compound	symmetry	theory	result
Mg30NiVO32	P4/mmm	r2SCAN+U	electron effective mass m_n* (density of states) 8.3 mₑ; conduction band effective density of states N_c at 300 K 6e+20 per cm³; ΔE to next CB (same spin) 0.01 eV; energy distance to the bottom of the conduction band of opposite spin 0.82 eV; m_h* (DOS) 20 mₑ; valence band effective density of states N_v at 300 K 2.3e+21 per cm³
pyrochlore Dy2V2O7	-	r2SCAN+U	electron effective mass m_n* (density of states) 0.57 mₑ; conduction band effective density of states N_c at 300 K 1.1e+19 per cm³; ΔE to next CB (same spin) 0.00 eV; energy distance to the bottom of the conduction band of opposite spin 1.01 eV; hole effective mass m_p* 8.3 mₑ; m_h* (DOS) 15 mₑ
SrTi4O8	C2/m, #12	r2SCAN+U	electron effective mass m_n* (density of states) 4.6 mₑ; conduction band effective density of states N_c at 300 K 2.5e+20 per cm³; ΔE to next CB (same spin) 0.01 eV; hole effective mass m_p* 3.8 mₑ; m_h* (DOS) 4.6 mₑ; valence band effective density of states N_v at 300 K 2.4e+20 per cm³
Rb2Mg2InCl7	I4/mmm, #139	r2SCAN+rVV10	electron effective mass m_n* (density of states) 0.96 mₑ; conduction band effective density of states N_c at 300 K 2.3e+19 per cm³; energy offset of the second conduction band from the first 0.29 eV; hole effective mass m_p* 1.6 mₑ; m_h* (DOS) 3.6 mₑ; valence band effective density of states N_v at 300 K 1.7e+20 per cm³
RbPbAs	P63mc, #186	r2SCAN+rVV10	electron effective mass m_n* (density of states) 0.32 mₑ; conduction band effective density of states N_c at 300 K 4.6e+18 per cm³; energy offset of the second conduction band from the first 0.23 eV; hole effective mass m_p* 0.45 mₑ; m_h* (DOS) 1.5 mₑ; valence band effective density of states N_v at 300 K 4.5e+19 per cm³
rhombohedral La2CoMnO6	-	r2SCAN+U	electron effective mass m_n* (density of states) 2.2 mₑ; conduction band effective density of states N_c at 300 K 8e+19 per cm³; ΔE to next CB (same spin) 1.17 eV; energy distance to the bottom of the conduction band of opposite spin 0.67 eV; hole effective mass m_p* 0.81 mₑ; m_h* (DOS) 2.0 mₑ
Pb7SnTe8	Fm-3m, #225	r2SCAN+rVV10	electron effective mass m_n* (density of states) 0.40 mₑ; conduction band effective density of states N_c at 300 K 6.5e+18 per cm³; energy offset of the second conduction band from the first 0.00 eV; hole effective mass m_p* 0.092 mₑ; m_h* (DOS) 0.081 mₑ; valence band effective density of states N_v at 300 K 5.7e+17 per cm³
La2CuGaSe5	Cmc21, #36	r2SCAN+rVV10	electron effective mass m_n* (density of states) 0.40 mₑ; conduction band effective density of states N_c at 300 K 6.3e+18 per cm³; energy offset of the second conduction band from the first 0.31 eV; hole effective mass m_p* 0.86 mₑ; m_h* (DOS) 1.3 mₑ; valence band effective density of states N_v at 300 K 3.9e+19 per cm³
WSe6AtCl6	P-1, #2	r2SCAN+rVV10	electron effective mass m_n* (density of states) 2.9 mₑ; conduction band effective density of states N_c at 300 K 1.2e+20 per cm³; ΔE to next CB (same spin) 0.09 eV; hole effective mass m_p* 7.4 mₑ; m_h* (DOS) 7.8 mₑ; valence band effective density of states N_v at 300 K 5.5e+20 per cm³
KNaTiF6	P312, #149	r2SCAN	electron effective mass m_n* (density of states) 41 mₑ; conduction band effective density of states N_c at 300 K 6.6e+21 per cm³; energy offset of the second conduction band from the first 0.00 eV; m_h* (DOS) 41 mₑ; valence band effective density of states N_v at 300 K 6.6e+21 per cm³; energy separation between the two highest valence bands 0.00 eV
C36H34O4	P-1	r2SCAN+rVV10	electron effective mass m_n* (density of states) 1.9 mₑ; conduction band effective density of states N_c at 300 K 6.7e+19 per cm³; energy offset of the second conduction band from the first 0.33 eV; hole effective mass m_p* 5.0 mₑ; m_h* (DOS) 7.3 mₑ; valence band effective density of states N_v at 300 K 5e+20 per cm³
Tl6UO12	R-3, #148	r2SCAN	electron effective mass m_n* (density of states) 0.33 mₑ; conduction band effective density of states N_c at 300 K 4.8e+18 per cm³; energy offset of the second conduction band from the first 1.56 eV; hole effective mass m_p* 2.4 mₑ; m_h* (DOS) 5.0 mₑ; valence band effective density of states N_v at 300 K 2.8e+20 per cm³
AuVS2	P63/mmc, #194	r2SCAN	electron effective mass m_n* (density of states) 0.79 mₑ; conduction band effective density of states N_c at 300 K 1.8e+19 per cm³; ΔE to next CB (same spin) 0.11 eV; hole effective mass m_p* 1.8 mₑ; m_h* (DOS) 4.8 mₑ; valence band effective density of states N_v at 300 K 2.7e+20 per cm³
Ba7Sc6Al2O19	P63/mmc, #194	r2SCAN	electron effective mass m_n* (density of states) 1.2 mₑ; conduction band effective density of states N_c at 300 K 3.2e+19 per cm³; energy offset of the second conduction band from the first 0.00 eV; hole effective mass m_p* 2.0 mₑ; m_h* (DOS) 2.1 mₑ; valence band effective density of states N_v at 300 K 7.6e+19 per cm³
Sc2Te3	R-3c, #167	r2SCAN+rVV10	electron effective mass m_n* (density of states) 3.2 mₑ; conduction band effective density of states N_c at 300 K 1.5e+20 per cm³; energy offset of the second conduction band from the first 0.00 eV; hole effective mass m_p* 0.21 mₑ; m_h* (DOS) 0.23 mₑ; valence band effective density of states N_v at 300 K 2.7e+18 per cm³
Ag2CdGeTeSe3	Cm, #8	r2SCAN+rVV10	electron effective mass m_n* (density of states) 0.064 mₑ; conduction band effective density of states N_c at 300 K 4e+17 per cm³; energy offset of the second conduction band from the first 1.86 eV; hole effective mass m_p* 0.46 mₑ; m_h* (DOS) 1.1 mₑ; valence band effective density of states N_v at 300 K 2.8e+19 per cm³